Computed values

crystal	functional	heat capacity at 50 K and constant volume [J/(mol K)]	heat capacity at 100 K and constant volume [J/(mol K)]	heat capacity at 200 K and constant volume [J/(mol K)]	heat capacity at 298 K and constant volume [J/(mol K)]	heat capacity at 600 K and constant volume [J/(mol K)]	heat capacity at 1000 K and constant volume [J/(mol K)]
stannite CuZn2GaS4	r2SCAN	48.0	101.6	159.2	179.2	194.4	197.6